{"formula": "Fe3SbAs2O12", "sg": "P2_1/c", "xc": "r²SCAN+U", "largest atomic moment [μB]": 4.00, "magnetisation [T]": 0.00, "lead of parallel spins over the best other order [meV per magnetic atom]": -72}
{"formula": "barium uranium titanium oxide (Ba2UTiO6)", "sg": "I4/mmm", "xc": "r²SCAN+U", "largest atomic moment [μB]": 0.88, "magnetisation [T]": 0.00, "lead of parallel spins over the best other order [meV per magnetic atom]": -2}
{"formula": "intermetallic NpAu2", "sg": "P6/mmm", "xc": "r2SCAN meta-GGA", "largest atomic moment [μB]": 3.84, "magnetisation [T]": 0.00, "size of the spin polarisation at Fermi level [%]": 0.0, "lead of parallel spins over the best other order [meV per magnetic atom]": -187}
{"formula": "Li2MnGeO4", "sg": "Pmn2_1", "xc": "r²SCAN+U", "largest atomic moment [μB]": 4.07, "magnetisation [T]": 0.00, "lead of parallel spins over the best other order [meV per magnetic atom]": -4}